DFT results

Compound & Symmetry & Case & Functional & Remark & Result \\
\hline
CaF$_6$Pb & Fm$\bar{3}$m, no. 225 & 4 GPa & evGW0@PBEsol & - & theoretical smallest direct gap 8.170 eV \\
HgI$_6$In$_2$K$_2$ & P$\bar{1}$, no. 2 & - & r²SCAN+rVV10 & - & theoretical least direct gap with spin-orbit coupling 1.84 eV \\
FeO$_6$Si$_2$Zn & C2/c, no. 15 & - & r²SCAN+U & - & elastic constant (C44) 65.5 GPa; elastic constant (C55) 48.8 GPa; elastic constant (C66) 59.5 GPa; elastic constant (C15) 21.9 GPa; elastic constant (C25) 19.6 GPa; elastic constant (C35) 30.3 GPa \\
MgBeSn2P4 & I-4 & (110) surface, ending in P over MgSn, from the bulk band edges & HSE06 & - & surface ionization energy 5.43 eV \\
NiPd$_2$Sc$_4$Zn & R$\bar{3}$m, no. 166 & - & MS-B86bl & - & density of states within about 0.4 eV of the Fermi level 0.670 states/eV per atom \\
N$_2$SiSr & P2$_1$/c, no. 14 & holes & r²SCAN with spin–orbit coupling & - & highest power factor over relaxation time (with a coefficient of at least 100 microvolt per K, 300 K) 10 ×10¹⁰ W/(m K² s) \\
B$_2$CrIr$_5$Mg$_2$ & P4/mbm, no. 127 & - & r2SCAN & - & bulk modulus 232 GPa \\
Ge$_2$MnTi$_6$ & P$\bar{6}$2m, no. 189 & - & r2SCAN & - & quadrupole coupling size (Ge) 31.0 MHz; highest NQR line (Ge) 5.16 MHz \\
I41/a SrMoO4(001) on Pnma La2TiO5(001), fit 2 & - & - & r²SCAN+rVV10 with HSE06 band edges & - & valence offset (film less substrate) -0.924 eV; conduction offset (film less substrate) -0.836 eV \\
HfIn$_5$Ti$_6$ & Immm, no. 71 & - & r2SCAN & With all its spins parallel, the crystal lies 16 meV per spin above this order in r2SCAN, which is far more than in the model. So its spins don't follow the model, and none of these values can be relied on & Curie Weiss temperature 59 K \\
GaCsSb₄ & Pnma, no. 62 & - & r2SCAN & - & energy of formation -0.35 eV/atom \\
Br$_8$InNa$_2$Pu & P2/m, no. 10 & - & r²SCAN+U & - & mean Bader charge (Na) 0.88 e; mean Bader charge (In) 1.55 e; mean Bader charge (Pu) 1.97 e; mean Bader charge (Br) -0.66 e \\